DFT results

At the PBEsol level, iron incorporated on the cobalt sublattice (FeCo) in IrCoZn (I4mm) (sublattice concentration 1/9) shows a lattice constant a of 2.668 Å, a lattice constant c of 10.60 Å, a mean distance from the doped site to its 12 nearest neighbours of 2.583 Å and a change in volume per atom of 0.185 %.